1T-ZrS2 [P-3m1] by a thermal average over PBEsol's bands (fitted to HSE06's) -> HSE06 conductivity effective mass of electrons 0.726 m_0
ScAlN2 [Pmc2_1] by a thermal average over PBEsol's bands (fitted to HSE06's) -> HSE06 conductivity effective mass of electrons 0.803 m_0